Calculated properties

orthorhombic LAO in Cmcm was studied in DFT-r2SCAN, where its mean Bader charge (La) equals 2.21 e, its mean Bader charge (Al) equals 2.55 e and its mean Bader charge (O) equals -1.59 e.
orthorhombic Co5Fe6Ir in Immm was studied in DFT-r2SCAN, where its mean Bader charge (Fe) equals 0.37 e, its mean Bader charge (Co) equals -0.19 e and its mean Bader charge (Ir) equals -1.25 e.
triclinic C2H12N2O16S3U2 in P1 was studied in r²SCAN+rVV10, where its mean Bader charge (N) equals -1.13 e, its mean Bader charge (H) equals 0.29 e, its mean Bader charge (U) equals 3.14 e, its mean Bader charge (C) equals 0.26 e, its mean Bader charge (S) equals 4.10 e and its mean Bader charge (O) equals -1.27 e.
orthorhombic InMgScTe3 in Cmcm was studied in r²SCAN+rVV10, where its mean Bader charge (Mg) equals 1.59 e, its mean Bader charge (Sc) equals 1.69 e, its mean Bader charge (In) equals 0.58 e and its mean Bader charge (Te) equals -1.29 e.
hexagonal Ga2Mg6Pd in P-62m was studied in DFT-r2SCAN, where its mean Bader charge (Mg) equals 1.45 e, its mean Bader charge (Pd) equals -3.64 e and its mean Bader charge (Ga) equals -2.55 e.
orthorhombic FeInLa4 in Immm was studied in DFT-r2SCAN, where its mean Bader charge (La) equals 0.78 e, its mean Bader charge (Fe) equals -1.30 e and its mean Bader charge (In) equals -1.82 e.
Within r²SCAN+U, cubic CaCu3Ga2O12Ta2 in Pn-3 is found to have a mean Bader charge (Ca) of 1.61 e, a mean Bader charge (Cu) of 1.22 e, a mean Bader charge (Ga) of 2.05 e, a mean Bader charge (Ta) of 3.01 e and a mean Bader charge (O) of -1.28 e.
Within DFT-r2SCAN, Rb4PbPa3O12 in Im-3m is found to have a mean Bader charge (Rb) of 0.85 e, a mean Bader charge (Pb) of 2.10 e, a mean Bader charge (Pa) of 2.95 e and a mean Bader charge (O) of -1.20 e.
Within DFT-r2SCAN, Zr2As in Pnma is found to have a mean Bader charge (Zr) of 0.92 e and a mean Bader charge (As) of -1.84 e.
Within r²SCAN+U, monoclinic Ge3Ni2O8 in C2/m is found to have a mean Bader charge (Ni) of 1.37 e, a mean Bader charge (Ge) of 2.51 e and a mean Bader charge (O) of -1.28 e.
Within r²SCAN+rVV10, Ca2YHfSb4 in P2/m is found to have a mean Bader charge (Ca) of 1.41 e, a mean Bader charge (Y) of 1.70 e, a mean Bader charge (Hf) of 1.65 e and a mean Bader charge (Sb) of -1.54 e.
orthorhombic In2Mg8Pt in Immm was studied in DFT-r2SCAN, where its mean Bader charge (Mg) equals 1.43 e, its mean Bader charge (Pt) equals -5.00 e and its mean Bader charge (In) equals -3.22 e.
monoclinic NbZr2 in C2/m was studied in DFT-r2SCAN, where its mean Bader charge (Zr) equals 0.55 e and its mean Bader charge (Nb) equals -1.09 e.
orthorhombic B2Ni5Sc in Immm was studied in DFT-r2SCAN, where its mean Bader charge (Sc) equals 1.68 e, its mean Bader charge (Ni) equals -0.18 e and its mean Bader charge (B) equals -0.40 e.
Within r²SCAN+rVV10, triclinic C32H36Cl2N4O4Ru in P-1 is found to have a mean Bader charge (N) of -1.26 e, a mean Bader charge (H) of 0.10 e, a mean Bader charge (Ru) of 1.19 e, a mean Bader charge (C) of 0.21 e, a mean Bader charge (O) of -1.22 e and a mean Bader charge (Cl) of -0.63 e.
Within DFT-r2SCAN, tetragonal AgIn3Ti4 in I4/mmm is found to have a mean Bader charge (Ti) of 0.95 e, a mean Bader charge (Ag) of -1.22 e and a mean Bader charge (In) of -0.86 e.